First-principles data

formula & space group & theory & remark & result \\
\hline
amorphous Fe61B24Si15 & - & r2SCAN meta-GGA & a learned potential made the glass & phonon contribution to the entropy at 300 K 2.71 k_B per atom; zero point energy E_ZP 55.2 meV per atom \\
monoclinic rubidium titanium selenide (RbTiSe2) & C2/c, monoclinic & PBEsol+DMFT & - & Sommerfeld coefficient γ 25.624 mJ/(mol K²) \\
RbCuBr3 & I4/mmm & r2SCAN+rVV10 & - & S_vib(50 K) 54.5 J/(mol K); S_vib(100 K) 118.0 J/(mol K); S_vib(200 K) 195.5 J/(mol K); S_vib(298 K) 244.0 J/(mol K); S_vib(600 K) 330.0 J/(mol K); S_vib(1000 K) 393.5 J/(mol K) \\
hexagonal molybdenum gallium boride (Mo2GaB) & P63/mmc, hexagonal & r2SCAN meta-GGA & - & energy above the convex hull 97 meV per atom; crystal binding energy relative to isolated atoms 5.33 eV/atom; DOS(E_F) 0.48 per eV per atom; unrenormalized Sommerfeld coefficient γ_0 4.56 mJ/(mol K²); theoretical density 8.36 g cm⁻³ \\